Formula	Symmetry	System	Functional	Remark	Result
TiP-type HfAs	-	electrons in the conduction band	HSE06 + SOC	-	Seebeck coefficient at 600 K (doping 1e+18 per cm³) -28 μV/K; Seebeck coefficient at 600 K (doping 1e+19 per cm³) -28 μV/K; Seebeck coefficient at 600 K (doping 1e+20 per cm³) -30 μV/K; Seebeck coefficient at 600 K (doping 1e+21 per cm³) -35 μV/K
InGaSn5	P4/mmm, No. 123	-	DFT (r2SCAN)	-	colour CIELAB (L*) 94; colour CIELAB (a*) 0.00; colour CIELAB (b*) 0.00; colour CIELAB (C*) 1
ML lead iodide in contact with tantalum diselenide	-	-	r2SCAN+rVV10 with HSE06 band edges	this method failed a lab check: a barrier's change between two contacts, against spectra	hole barrier 1.27 eV
ordered Ga0.75Al0.25Sb	P-43m, No. 215	Sb antisite on the Al site, in the growth that favours it most	r2SCAN+rVV10 with HSE06 band edges	-	formation energy with Fermi level in mid gap 1.59 eV
InAlSe3	Cmc21	-	r2SCAN and r2SCAN+rVV10	signs depend on the cell's orientation	electrons' part of the Pockels coefficient (r23) -1.36 pm/V; electrons' part of the Pockels coefficient (r33) -0.93 pm/V; electrons' part of the Pockels coefficient (r13) -0.48 pm/V; electrons' part of the Pockels coefficient (r42) -1.09 pm/V; electrons' part of the Pockels coefficient (r51) -0.48 pm/V
D022 VPd3	I4/mmm	-	OFR2	-	density of states within about 0.4 eV of the Fermi level 0.866 states/eV per atom; spin polarisation near the Fermi level 35.25 %; largest spin moment on one atom 0.865 μB
Nb6C3N	R3, No. 146	-	DFT (r2SCAN)	-	resistivity times mean free path along worst axis 17.6 ×10⁻¹⁶ Ω m²
C6H4BBrO2	C2/c, No. 15	-1.5% biaxial strain in the (001) plane	HSE06+D3	-	calculated band gap 4.77 eV